Computed values

* cubic Ta3SiC4 (P-43m, #215): PBEsol cell volume V (Z = 1) 104.1 Å³, volume per atom 13.02 Å³
* tetragonal MoNbTi2N2 (P4mm, #99): BEEF-vdW cell volume V 75.05 Å³, number of formula units Z 1, volume per atom 12.51 Å³
* orthorhombic AuRbS (Cmcm, #63): r²SCAN cell volume V (12 atoms) 363.1 Å³
* rhombohedral SnLi3 (R-3m, #166): r²SCAN cell volume V (hexagonal axes) 860.2 Å³, number of formula units Z 12
* AlTa4C3 MAX phase: LAK cell volume V 206.7 Å³, number of formula units Z 2
* monoclinic AuCu2Pt6La3 (C2/m, #12): r²SCAN cell volume V 452.3 Å³, number of atoms in the cell 24, volume per atom 18.84 Å³
* orthorhombic Ag5Pd6Mg (Cmmm, #65): EAM (force field) (remark: doubtful: it relaxed to a cell whose proportions differ from the given one's by over 8%) cell volume V (Z = 2) 384.5 Å³
* InAlBi2 (Amm2): r²SCAN cell volume V 227.1 Å³, number of formula units Z 2